r²SCAN+rVV10 predicts that K4Li6Cd2S7 (space group I-4m2) has a ρ of 2.70 g/cm³, a decomposition energy ΔE_d (compound minus competing phases) of 49 meV/atom and a cohesive energy of the solid of 3.27 eV atom⁻¹.
MACE-MPA-0+D3(BJ) (machine-learned potential) predicts that the (11-20) surface of Hg2ZnS2Se (space group P3m1) (8.3 Å film) has a surface energy γ of 0.31 J/m2.
r²SCAN+rVV10 gives (NH4)2V2HCl5 (space group Pm) an enthalpy of formation of -0.91 eV atom⁻¹.
r2SCAN gives CV2 (space group P-3m1) an average DOS within approximately ±0.2 eV of the Fermi level of 0.408 states/eV per atom, an average v_F of 2.426 10⁵ m/s, a Drude ħω_p (rms average over x, y and z) of 2.733 eV, an unscreened plasma energy in the basal plane of 2.656 eV, a free-carrier plasma energy in the c direction of 2.881 eV and a ρ × λ (directional average) of 22.12 10⁻¹⁶ Ω m².